UNi2Ge2 in I4/mmm, No. 139 by rVV10 → unit cell volume 165.9 Å³, number of formula units Z 2
strontium monoaluminate (SrAl2O4) in P21, No. 4 by r²SCAN → unit cell volume 383.3 Å³, number of formula units Z 4
C54 TiSi2 in Fddd by vdW-DF-cx → unit cell volume (24 atoms) 335.0 Å³, volume per atom 13.96 Å³
Li2PuSn3Se6 in C2/m, No. 12 by r2SCAN+rVV10 → unit cell volume 596.6 Å³, number of formula units Z 2
MgFeGa in Cmcm, No. 63 by r²SCAN → unit cell volume (Z = 8) 370.8 Å³, volume per atom 15.45 Å³
ZrMoN2 in P-6m2 by DFT-LDA → unit cell volume (Z = 1) 42.08 Å³, volume per atom 10.52 Å³
RuCuAl2 in P63mc, No. 186 by r²SCAN → unit cell volume (8 atoms) 114.7 Å³
ordered CsLi2As0.5Sb0.5 in Pmm2, No. 25 by HSE → unit cell volume (8 atoms) 234.9 Å³
AgGeSeF in P4/nmm, No. 129 by TM (remark: doubtful: the cell isn't fully relaxed) → unit cell volume 135.4 Å³, number of formula units Z 2
Mg2YZn4 in I4/mmm by PET-OMAD-S (machine-learned potential) → unit cell volume (Z = 2) 249.1 Å³
NbGa3 in I4/mmm by GGA-PBEsol → unit cell volume (8 atoms) 124.2 Å³, volume per atom 15.53 Å³
Zr2SnTiO8 in I-42m, No. 121 by MACE-MPA-0+D3(BJ) (machine-learned potential) → unit cell volume (24 atoms) 268.9 Å³